Dy4RhCd (space group F-43m) by r²SCAN => bulk modulus 64 GPa
Pd7Sn7Pb (space group Pm) by PET-MAD-S 1.6 (machine-learned potential) => bulk modulus 85 GPa
CaTi2O4 (space group Cmcm) by r2SCAN+U => bulk modulus 176 GPa
LiH2AsO4 (space group Pna21) by r²SCAN => bulk modulus 36 GPa
YRu2NiGa4 (space group R-3m), lattice fixed to that of YCo2NiGa4 by SevenNet-l3i5 (machine-learned potential) => bulk modulus 148 GPa
Sr3CaMn2FeO10 (space group I4mm) by r2SCAN+U => bulk modulus 155 GPa
Ba4RhAgZn2 (space group P-6m2) by r2SCAN+rVV10 => bulk modulus 18 GPa
SrZn3O4 (space group Pm-3m) by GGA-PBEsol => bulk modulus 141 GPa
BaMg2Cu (space group Cmcm) by r²SCAN => bulk modulus 27 GPa
half-Heusler HfIrSb by r2SCAN+rVV10 => bulk modulus 174 GPa
Sr2Pd4CuSi3 (space group P-4m2) by r²SCAN => bulk modulus 105 GPa
Pd3Au2Zn4 (space group C2/m) by r²SCAN => bulk modulus 150 GPa
SrMn2S4 (space group Fdd2) by r²SCAN => bulk modulus 50 GPa
AgAu5Ge (space group P4/mmm) by r²SCAN => bulk modulus 123 GPa
hexagonal holmium manganite (space group P6_3cm) by SCAN => bulk modulus 176 GPa
Pd6AlSb2 (space group P-62m) by r²SCAN => bulk modulus 144 GPa